{"compound": "MgLa2Zn3Al4", "space_group": "P-4m2, no. 115", "method": "AM05", "volume of the conventional unit cell [Å³]": 203.0, "number of formula units Z": 1, "volume per atom [Å³]": 20.30}
{"compound": "LaSCl", "space_group": "Pnma, no. 62", "method": "r2SCAN", "unit-cell volume (Z = 4) [Å³]": 301.0, "volume per atom [Å³]": 25.08}
{"compound": "C6H18N8O6S2", "space_group": "P-1", "method": "r2SCAN+rVV10", "cell volume V (40 atoms) [Å³]": 353.6, "volume per atom [Å³]": 8.840}
{"compound": "LaBiAl2O6", "space_group": "P42/mcm", "method": "PET-OMat-S+D3(BJ) (machine-learned potential)", "conventional cell volume (Z = 2) [Å³]": 216.5}
{"compound": "BaAlGe", "space_group": "P-6m2, no. 187", "method": "LDA", "unit cell volume [Å³]": 80.06, "number of atoms in the cell": 3}
{"compound": "LiAlO2", "space_group": "R-3m, no. 166", "method": "LDA", "unit cell volume (hexagonal axes) [Å³]": 114.2, "number of formula units Z": 3}
{"compound": "Cu4WO5", "space_group": "P4_2/mnm, no. 136", "method": "r2SCAN", "volume of the unit cell [Å³]": 529.2, "number of atoms in the cell": 40}
{"compound": "RbCl", "space_group": "R-3m, no. 166", "method": "PBEsol", "cell volume V (hexagonal axes, 6 atoms) [Å³]": 176.3, "volume per atom [Å³]": 29.38}
{"compound": "CaMn2GeN4", "space_group": "I-42m, no. 121", "method": "r2SCAN+U", "unit cell volume (Z = 2) [Å³]": 187.7}
{"compound": "Cs2In2(Te4O10)(TeO3)2", "space_group": "P-1, no. 2", "method": "r2SCAN", "unit-cell volume [Å³]": 478.9, "number of atoms in the cell": 26}
{"compound": "CuHgF5", "space_group": "C2/m, no. 12", "method": "SevenNet-0 (machine-learned potential)", "unit cell volume [Å³]": 203.3, "number of atoms in the cell": 14}
{"compound": "Ga2Mo3N6", "space_group": "P63/mcm", "method": "r2SCAN", "unit-cell volume (22 atoms) [Å³]": 222.9}
{"compound": "lonsdaleite Si", "method": "r2SCANh", "volume of the unit cell [Å³]": 80.32, "number of atoms in the cell": 4}
{"compound": "LaNb7O19", "space_group": "P321, no. 150", "method": "r2SCAN", "volume of the conventional unit cell (54 atoms) [Å³]": 681.5}
{"compound": "RbSrBi", "space_group": "P6_3/mmc, no. 194", "method": "r2SCAN+rVV10", "unit cell volume (6 atoms) [Å³]": 228.4}
{"compound": "KAu5", "space_group": "P6/mmm, no. 191", "method": "r2SCAN", "conventional cell volume [Å³]": 128.6, "number of atoms in the cell": 6, "volume per atom [Å³]": 21.43}